r²SCAN+U shifted to the HSE06 gap predicts that GeVO4 (#82) has a lowest photon energy with direct absorption coefficient α_dir ≥ 1 μm⁻¹ of 2.94 eV, a calculated absorption onset relative to the band gap of 0.14 eV, a lowest photon energy with direct absorption coefficient α_dir ≥ 10 μm⁻¹ of 4.00 eV, an absorption coefficient at 589 nm from direct transitions of 0.00 per μm and a η_max of an ideal 0.5 μm thick solar cell (direct transitions only) of 3.9 %.
r²SCAN shifted to the HSE06 gap gives K5TcO6 (#12) a lowest photon energy with direct absorption coefficient α_dir ≥ 1 μm⁻¹ of 3.14 eV, a calculated absorption onset relative to the band gap of 0.26 eV, a lowest photon energy with direct absorption coefficient α_dir ≥ 10 μm⁻¹ of 3.46 eV, an absorption coefficient at 589 nm from direct transitions of 0.00 per μm and a η_max of an ideal 0.5 μm thick solar cell (direct transitions only) of 3.2 %.